Computed values

[PBEsol+DMFT] Ag2NiAu [P4/mmm]: Sommerfeld coefficient γ = 9.916 mJ/(mol K²)
[DFT-r2SCAN] Y11Mg9Pt4 [Cmmm]: E above hull = 0.0 meV atom⁻¹, cohesive energy per atom = 4.04 eV atom⁻¹, density of states at the Fermi level = 0.86 per eV per atom, γ_band = 48.7 mJ/(mol K²), density ρ = 5.40 g/cc, ΔE_f with SOC = -0.561 eV atom⁻¹
[PET-MAD, harmonic, at constant volume, on a structure that the potential relaxed and DFT didn't] LaSc2Ge3 [P-1]: harmonic heat capacity at 298 K by a learned potential = 142.8 J/(mol K)
[DFT-r2SCAN] CeMnH5 [Cmcm]: E above hull = 10 meV atom⁻¹, cohesive energy per atom = 3.08 eV atom⁻¹, density of states at the Fermi level = 0.15 per eV per atom, γ_band = 2.45 mJ/(mol K²), density ρ = 5.58 g/cc
[PBEsol+DMFT] InVSe2 [P-6m2]: Sommerfeld coefficient γ = 5.868 mJ/(mol K²)
[DFT-r2SCAN] Au11In9 [C2/m]: E above hull = 44 meV atom⁻¹, cohesive energy per atom = 3.17 eV atom⁻¹, density of states at the Fermi level = 0.27 per eV per atom, γ_band = 12.8 mJ/(mol K²), density ρ = 12.65 g/cc, ΔE_f with SOC = -0.213 eV atom⁻¹
[DFT-r2SCAN] LaPdSn3 [I4mm]: E above hull = 52 meV atom⁻¹, cohesive energy per atom = 4.21 eV atom⁻¹, density of states at the Fermi level = 0.25 per eV per atom, γ_band = 2.90 mJ/(mol K²), density ρ = 7.76 g/cc, ΔE_f with SOC = -0.645 eV atom⁻¹
[r2SCAN+rVV10] La2YSb3 [C2/m]: E above hull = 11 meV atom⁻¹, cohesive energy per atom = 5.00 eV atom⁻¹, density of states at the Fermi level = 0.09 per eV per atom, γ_band = 1.26 mJ/(mol K²), density ρ = 6.13 g/cc, ΔE_f with SOC = -1.475 eV atom⁻¹
[r2SCAN+rVV10] a-Al0.55Ca0.26Si0.19Ox (remark: a learned potential made the glass): vibrational contribution to the entropy at room temperature = 1.86 k_B per atom, zero-point energy per atom = 86.8 meV atom⁻¹
[PBEsol+DMFT] ScNb2In3 [Cmmm]: Sommerfeld coefficient γ = 7.698 mJ/(mol K²)
[PBEsol+DMFT] LaPd2GeSi [I4mm], on the lattice of LaCu2GeSi: Sommerfeld coefficient γ = 5.145 mJ/(mol K²)
[DFT-r2SCAN] Ni5Al3 [Pbam]: E above hull = 0.0 meV atom⁻¹, cohesive energy per atom = 4.81 eV atom⁻¹, density of states at the Fermi level = 0.51 per eV per atom, γ_band = 9.52 mJ/(mol K²), density ρ = 6.85 g/cc; vs measured: Ni5Al3 (Cmmm): density = 6.7 g/cm³
[DFT-r2SCAN] Sr2Pd2Zn15 [R-3m]: E above hull = 36 meV atom⁻¹, cohesive energy per atom = 2.07 eV atom⁻¹, density of states at the Fermi level = 0.27 per eV per atom, γ_band = 12.0 mJ/(mol K²), density ρ = 7.27 g/cc
[DFT-r2SCAN] amorphous Fe83B12P5 (remark: a learned potential made the glass): vibrational contribution to the entropy at room temperature = 3.21 k_B per atom, zero-point energy per atom = 44.8 meV atom⁻¹
[DFT-r2SCAN] Mg14InBi [P-6m2]: E above hull = 39 meV atom⁻¹, cohesive energy per atom = 1.83 eV atom⁻¹, density of states at the Fermi level = 0.35 per eV per atom, γ_band = 13.4 mJ/(mol K²), density ρ = 3.01 g/cc, ΔE_f with SOC = -0.034 eV atom⁻¹
[PBEsol+DMFT] TaAlCo4 [F-43m]: Sommerfeld coefficient γ = 24.294 mJ/(mol K²)
[PBEsol+DMFT] W8Ru6CoNi [Cmmm]: Sommerfeld coefficient γ = 33.49 mJ/(mol K²)
[r2SCAN+DMFT at 600 K with a fixed double counting] Ti5GaSb3 [P63/mcm]: DMFT magnetic-ion character of the band-edge states (lesser of the two edge values, 0 if there is no gap or a broad band defines it) = 0.00 %, electronic heat capacity coefficient by DMFT = 9.63 mJ/(mol K²)
[r2SCAN+rVV10] LiSb2F7 [Pnma]: phonon entropy at 50 K = 31 J/(mol K), phonon entropy at 100 K = 88 J/(mol K), phonon entropy at 200 K = 191 J/(mol K), phonon entropy at 298 K = 271 J/(mol K), phonon entropy at 600 K = 430 J/(mol K), phonon entropy at 1000 K = 554 J/(mol K)
[DFT-r2SCAN] Nb4Mo3Fe [Pmmm]: E above hull = 46 meV atom⁻¹, cohesive energy per atom = 5.97 eV atom⁻¹, density of states at the Fermi level = 0.68 per eV per atom, γ_band = 12.80 mJ/(mol K²), density ρ = 9.14 g/cc
[PBEsol, harmonic] TiIn [P4/mmm]: upper bound over lower bound of the lowest phononic bandgap from DFT-PBEsol (taken as 1 without a gap) = 1, ZPE (PBEsol) = 30.4 meV atom⁻¹, vibrational entropy at 298 K (PBEsol) = 66.4 J/(mol K)
[DFT-r2SCAN] YMg3Cu2 [P63/mmc]: E above hull = 74 meV atom⁻¹, cohesive energy per atom = 2.93 eV atom⁻¹, density of states at the Fermi level = 0.63 per eV per atom, γ_band = 8.88 mJ/(mol K²), density ρ = 4.11 g/cc
[DFT-r2SCAN] Hf2Ni [I4/mcm]: phonon entropy at 50 K = 16.2 J/(mol K), phonon entropy at 100 K = 47.1 J/(mol K), phonon entropy at 200 K = 91.8 J/(mol K), phonon entropy at 298 K = 120.0 J/(mol K), phonon entropy at 600 K = 171.3 J/(mol K), phonon entropy at 1000 K = 209.4 J/(mol K)
[DFT-r2SCAN] ErMo6Se8 [R-3]: E above hull = 22 meV atom⁻¹, density of states at the Fermi level = 0.50 per eV per atom, γ_band = 17.5 mJ/(mol K²), density ρ = 7.45 g/cc